Computed values

orthorhombic K2Cu3US5 (Cmcm) by r2SCAN meta-GGA -> electrons per atom (filled shells, K 3p) 6.0, band centre from the Fermi level (filled shells, K 3p) -14.17 eV, electrons per atom (filled shells, Cu 3d) 9.7, band centre from the Fermi level (filled shells, Cu 3d) -2.22 eV, electrons per atom (filled shells, U 6d) 2.6, electrons per atom (filled shells, U 5f) 2.9